DFT results

* Pd₄TiZrHfAs₄ (Pm, no. 6): r2SCAN root-mean-square displacement of hafnium atoms along a at 298 K 0.075 Å, r.m.s. amplitude of vibration of hafnium parallel to the b axis at 298 K 0.072 Å, rms vibrational amplitude of hafnium in the c direction at 298 K 0.067 Å, root-mean-square displacement of zirconium atoms along a at 298 K 0.067 Å, r.m.s. amplitude of vibration of zirconium parallel to the b axis at 298 K 0.071 Å, rms vibrational amplitude of zirconium in the c direction at 298 K 0.068 Å
* Sr2FeO3Br (P4/nmm): r²SCAN+U+rVV10 rms vibrational amplitude of strontium in the c direction at 298 K 0.085 Å, Sr RMS displacement ⊥ c at 298 K 0.082 Å, rms vibrational amplitude of iron in the c direction at 298 K 0.080 Å, Fe RMS displacement ⊥ c at 298 K 0.064 Å, rms vibrational amplitude of oxygen in the c direction at 298 K 0.097 Å, O RMS displacement ⊥ c at 298 K 0.091 Å
* CdO (R3m): r2SCAN rms vibrational amplitude of cadmium in the c direction at 298 K 0.135 Å, Cd RMS displacement ⊥ c at 298 K 0.127 Å, rms vibrational amplitude of oxygen in the c direction at 298 K 0.133 Å, O RMS displacement ⊥ c at 298 K 0.125 Å
* calcium magnesium bismuth nitride (Ca₂MgBiN) (P4/mmm, no. 123): r2SCAN rms vibrational amplitude of calcium in the c direction at 298 K 0.098 Å, Ca RMS displacement ⊥ c at 298 K 0.085 Å, rms vibrational amplitude of magnesium in the c direction at 298 K 0.078 Å, Mg RMS displacement ⊥ c at 298 K 0.132 Å, rms vibrational amplitude of bismuth in the c direction at 298 K 0.076 Å, Bi RMS displacement ⊥ c at 298 K 0.097 Å
* K2Mg(SeO3)2 (R-3m): r2SCAN rms vibrational amplitude of oxygen in the c direction at 298 K 0.116 Å, O RMS displacement ⊥ c at 298 K 0.113 Å
* copper ruthenium oxide (Cu₂Ru₃O₈) (C2/m, no. 12): r2SCAN root-mean-square displacement of oxygen atoms along a at 298 K 0.080 Å, r.m.s. amplitude of vibration of oxygen parallel to the b axis at 298 K 0.071 Å, rms vibrational amplitude of oxygen in the c direction at 298 K 0.074 Å
* K₂CdC₂O₆ (R3̄m, no. 166): r2SCAN rms vibrational amplitude of oxygen in the c direction at 298 K 0.157 Å, O RMS displacement ⊥ c at 298 K 0.120 Å
* double perovskite NbGaCa₂O₆: r2SCAN root-mean-square displacement of calcium atoms along a at 298 K 0.081 Å, r.m.s. amplitude of vibration of calcium parallel to the b axis at 298 K 0.081 Å, rms vibrational amplitude of calcium in the c direction at 298 K 0.083 Å, root-mean-square displacement of gallium atoms along a at 298 K 0.061 Å, r.m.s. amplitude of vibration of gallium parallel to the b axis at 298 K 0.060 Å, rms vibrational amplitude of gallium in the c direction at 298 K 0.059 Å
* Zn(NO₃)₂·2H₂O (P2₁/c, no. 14): r²SCAN+rVV10 root-mean-square displacement of zinc atoms along a at 298 K 0.110 Å, r.m.s. amplitude of vibration of zinc parallel to the b axis at 298 K 0.112 Å, rms vibrational amplitude of zinc in the c direction at 298 K 0.112 Å, root-mean-square displacement of nitrogen atoms along a at 298 K 0.111 Å, r.m.s. amplitude of vibration of nitrogen parallel to the b axis at 298 K 0.113 Å, rms vibrational amplitude of nitrogen in the c direction at 298 K 0.105 Å
* potassium sodium ruthenium fluoride (K₂NaRuF₆) (P2₁/c, no. 14): r2SCAN root-mean-square displacement of ruthenium atoms along a at 298 K 0.086 Å, r.m.s. amplitude of vibration of ruthenium parallel to the b axis at 298 K 0.086 Å, rms vibrational amplitude of ruthenium in the c direction at 298 K 0.085 Å, root-mean-square displacement of fluorine atoms along a at 298 K 0.153 Å, r.m.s. amplitude of vibration of fluorine parallel to the b axis at 298 K 0.154 Å, rms vibrational amplitude of fluorine in the c direction at 298 K 0.153 Å
* Cs3In2Cl9 (R-3c): r²SCAN+rVV10 rms vibrational amplitude of cesium in the c direction at 298 K 0.173 Å, Cs RMS displacement ⊥ c at 298 K 0.155 Å, rms vibrational amplitude of indium in the c direction at 298 K 0.133 Å, In RMS displacement ⊥ c at 298 K 0.127 Å, rms vibrational amplitude of chlorine in the c direction at 298 K 0.158 Å, Cl RMS displacement ⊥ c at 298 K 0.150 Å
* orthorhombic SnMgN₂: r2SCAN root-mean-square displacement of nitrogen atoms along a at 298 K 0.072 Å, r.m.s. amplitude of vibration of nitrogen parallel to the b axis at 298 K 0.071 Å, rms vibrational amplitude of nitrogen in the c direction at 298 K 0.074 Å
* defect stannite Ga₂ZnSe₄: r2SCAN rms vibrational amplitude of zinc in the c direction at 298 K 0.107 Å, Zn RMS displacement ⊥ c at 298 K 0.115 Å, rms vibrational amplitude of gallium in the c direction at 298 K 0.103 Å, Ga RMS displacement ⊥ c at 298 K 0.096 Å, rms vibrational amplitude of selenium in the c direction at 298 K 0.096 Å, Se RMS displacement ⊥ c at 298 K 0.098 Å
* Ca₂P₂S₆ (P2₁/c, no. 14): r2SCAN root-mean-square displacement of calcium atoms along a at 298 K 0.123 Å, r.m.s. amplitude of vibration of calcium parallel to the b axis at 298 K 0.113 Å, rms vibrational amplitude of calcium in the c direction at 298 K 0.130 Å, root-mean-square displacement of phosphorus atoms along a at 298 K 0.096 Å, r.m.s. amplitude of vibration of phosphorus parallel to the b axis at 298 K 0.093 Å, rms vibrational amplitude of phosphorus in the c direction at 298 K 0.100 Å
* gallium sulfide (Ga₇S₁₀) (R32, no. 155): r2SCAN rms vibrational amplitude of gallium in the c direction at 298 K 0.097 Å, Ga RMS displacement ⊥ c at 298 K 0.104 Å, rms vibrational amplitude of sulfur in the c direction at 298 K 0.110 Å, S RMS displacement ⊥ c at 298 K 0.106 Å
* YRh3Si2 (Imma): r2SCAN root-mean-square displacement of yttrium atoms along a at 298 K 0.088 Å, r.m.s. amplitude of vibration of yttrium parallel to the b axis at 298 K 0.079 Å, rms vibrational amplitude of yttrium in the c direction at 298 K 0.084 Å, root-mean-square displacement of rhodium atoms along a at 298 K 0.082 Å, r.m.s. amplitude of vibration of rhodium parallel to the b axis at 298 K 0.065 Å, rms vibrational amplitude of rhodium in the c direction at 298 K 0.067 Å
* Gd2GeCl2 (P-3m1): r²SCAN+rVV10 rms vibrational amplitude of gadolinium in the c direction at 298 K 0.098 Å, Gd RMS displacement ⊥ c at 298 K 0.085 Å, rms vibrational amplitude of germanium in the c direction at 298 K 0.090 Å, Ge RMS displacement ⊥ c at 298 K 0.085 Å, rms vibrational amplitude of chlorine in the c direction at 298 K 0.105 Å, Cl RMS displacement ⊥ c at 298 K 0.114 Å
* manganese aluminum silicide (Mn₃Al₂Si₃) (P1̄, no. 2): r2SCAN root-mean-square displacement of silicon atoms along a at 298 K 0.074 Å, r.m.s. amplitude of vibration of silicon parallel to the b axis at 298 K 0.078 Å, rms vibrational amplitude of silicon in the c direction at 298 K 0.076 Å
* LiBC (P6₃/mmc, no. 194): r2SCAN rms vibrational amplitude of lithium in the c direction at 298 K 0.104 Å, Li RMS displacement ⊥ c at 298 K 0.096 Å, rms vibrational amplitude of boron in the c direction at 298 K 0.070 Å, B RMS displacement ⊥ c at 298 K 0.053 Å, rms vibrational amplitude of carbon in the c direction at 298 K 0.080 Å, C RMS displacement ⊥ c at 298 K 0.050 Å
* BaB₂S₄ (Cc, no. 9): r2SCAN root-mean-square displacement of barium atoms along a at 298 K 0.147 Å, r.m.s. amplitude of vibration of barium parallel to the b axis at 298 K 0.132 Å, rms vibrational amplitude of barium in the c direction at 298 K 0.118 Å, root-mean-square displacement of boron atoms along a at 298 K 0.120 Å, r.m.s. amplitude of vibration of boron parallel to the b axis at 298 K 0.111 Å, rms vibrational amplitude of boron in the c direction at 298 K 0.095 Å
* Ca₂SiS₄ (Pnma, no. 62): r2SCAN root-mean-square displacement of calcium atoms along a at 298 K 0.121 Å, r.m.s. amplitude of vibration of calcium parallel to the b axis at 298 K 0.112 Å, rms vibrational amplitude of calcium in the c direction at 298 K 0.111 Å, root-mean-square displacement of silicon atoms along a at 298 K 0.100 Å, r.m.s. amplitude of vibration of silicon parallel to the b axis at 298 K 0.098 Å, rms vibrational amplitude of silicon in the c direction at 298 K 0.084 Å
* tavorite LiFeSO₄F (P1̄, no. 2): r²SCAN+U root-mean-square displacement of sulfur atoms along a at 298 K 0.079 Å, r.m.s. amplitude of vibration of sulfur parallel to the b axis at 298 K 0.098 Å, rms vibrational amplitude of sulfur in the c direction at 298 K 0.104 Å, root-mean-square displacement of oxygen atoms along a at 298 K 0.109 Å, r.m.s. amplitude of vibration of oxygen parallel to the b axis at 298 K 0.128 Å, rms vibrational amplitude of oxygen in the c direction at 298 K 0.132 Å
* monoclinic PrSc₃B₄O₁₂: r2SCAN root-mean-square displacement of praseodymium atoms along a at 298 K 0.085 Å, r.m.s. amplitude of vibration of praseodymium parallel to the b axis at 298 K 0.082 Å, rms vibrational amplitude of praseodymium in the c direction at 298 K 0.083 Å, root-mean-square displacement of scandium atoms along a at 298 K 0.072 Å, r.m.s. amplitude of vibration of scandium parallel to the b axis at 298 K 0.067 Å, rms vibrational amplitude of scandium in the c direction at 298 K 0.072 Å
* CdI2-type VI2 (P-3m1): r²SCAN+U+rVV10 rms vibrational amplitude of vanadium in the c direction at 298 K 0.125 Å, V RMS displacement ⊥ c at 298 K 0.105 Å, rms vibrational amplitude of iodine in the c direction at 298 K 0.122 Å, I RMS displacement ⊥ c at 298 K 0.113 Å